Simulation summary

According to GGA-PBEsol, MnCrNb$_2$ (Fm$\bar{3}$m, cubic) has a lowest optical phonon at the zone centre (negative if imaginary) of 238.4 cm⁻¹, a mean linear thermal expansion coefficient at 300 K of 6.029 10⁻⁶/K, a mean Grüneisen parameter at 300 K of 1.524, a heat capacity at constant pressure at 300 K of 94.00 J/(mol K) and an entropy at 298.15 K of 107.24 J/(mol K).
According to r2SCAN meta-GGA, InCu$_2$Tm (Fm$\bar{3}$m, cubic) has an energy above hull of 33 meV/atom, a states at Fermi level of 0.32 per eV per atom, an unenhanced Sommerfeld coefficient of 3.08 mJ/(mol K²) and a density of 9.87 g/cm³.
At the r2SCAN meta-GGA level, YNb2Co2 (I4/mmm) shows an energy above hull of 96 meV/atom, a cohesive energy of 5.29 eV/atom, a states at Fermi level of 0.66 per eV per atom, an unenhanced Sommerfeld coefficient of 7.75 mJ/(mol K²) and a density of 7.33 g/cm³.
According to PBEsol+DMFT, IrCo4 (C2/m) (-2.4% uniaxial strain along [100], other dimensions held) has an electronic heat capacity coefficient γ of 47.770 mJ/(mol K²).